{"compound": "SrY3In4", "space_group": "P4/mmm", "method": "DFT (r2SCAN)", "magnitude of e²qQ/h at the In site [MHz]": 18.3, "highest-frequency In NQR line [MHz]": 2.85}
{"compound": "TiTaSe", "space_group": "P4/nmm", "method": "vdW-DF-cx", "ΔE_f [eV atom⁻¹]": -0.8}
{"compound": "MgZnPdF₆", "space_group": "P3̄1c", "method": "DFT (r2SCAN)", "distance between the nearest magnesium and fluorine atoms [Å]": 1.98, "distance between the nearest zinc and fluorine atoms [Å]": 2.02, "distance between the nearest palladium and fluorine atoms [Å]": 2.20}
{"compound": "BaPtCu", "space_group": "P6̄m2", "method": "DFT (r2SCAN)", "calculated band gap in the presence of spin-orbit coupling [eV]": 0.00}
{"compound": "Rb₂TlVI₆", "space_group": "R3̄", "method": "r2SCAN+U+rVV10", "net magnetic moment μ [μB/atom]": 0.0}
{"compound": "TlInNpCl₆", "space_group": "P4₂nm", "method": "r2SCAN+U", "absolute value of the spin moment μ_S at the Np site (SOC included) [Bohr magnetons]": 2.74, "net μ_spin (SOC) [μB per formula unit]": 2.87}
{"compound": "W₂Re", "space_group": "Cmmm", "method": "OFR2", "density of states within about 0.2 eV of the Fermi energy [states/eV per atom]": 0.723}
{"compound": "F4̄3m ZnS(110)/Fd3̄m Si(110)", "measured": "the interface of Si with ZnS: valence band offset 0.7 eV (in size, (111) face)", "method": "hybrid DFT (HSE06)", "valence band offset (ZnS relative to Si) [eV]": -1.65}
{"compound": "Sr3CaAu6Ag2", "space_group": "F222", "method": "DFT (r2SCAN)", "calculated E_g [eV]": 0.0}
{"compound": "PbMgV₂O₈", "space_group": "C2/m", "method": "r2SCAN+U", "net magnetic moment μ [μB/atom]": 0.0}
{"compound": "SrPd₃Au₂", "space_group": "P6/mmm", "method": "DFT (r2SCAN)", "total DOS at the Fermi energy calculated with SOC [per eV per atom]": 0.50}
{"compound": "stannite-type Cu₂ZnSnS₄", "method": "hybrid DFT (HSE06)", "calculated E_g^dir [eV]": 1.317}
{"compound": "Cd₂ZnTe₂Se", "space_group": "Cmc2₁", "system": "p-type conduction", "method": "HSE06 + spin-orbit coupling", "maximum PF/τ at 300 K [×10¹⁰ W/(m K² s)]": 4.7, "maximum PF/τ at 600 K [×10¹⁰ W/(m K² s)]": 14, "maximum PF/τ at 900 K [×10¹⁰ W/(m K² s)]": 24}
{"compound": "MnHgS₂", "space_group": "P3m1", "method": "SevenNet-0 (machine-learned potential)", "lowest optical phonon frequency at Γ (imaginary shown as negative) [cm-1]": 17.91}
{"compound": "Ag₂In₂SeS₃", "space_group": "C2", "system": "Ag 3d core level, reference: silver, in space group 225", "method": "DFT (r2SCAN)", "VBM-referenced binding energy (BE) [eV]": 367.32, "core-electron binding energy shift (ΔCEBE) [eV]": -0.98, "initial-state component of the XPS chemical shift [eV]": -1.89, "final-state part of the XPS binding energy shift [eV]": 0.91}
{"compound": "La2MgZnTe5", "space_group": "Cmc21", "system": "Al on Zn's site, in the growth that favours it most", "method": "r2SCAN+rVV10 with HSE06 band edges", "remark": "further charges may be stable", "charge-state +1 formation energy (E_F at the VB maximum) [eV]": -0.84, "charge-state 0 formation energy (E_F at the VB maximum) [eV]": 0.49}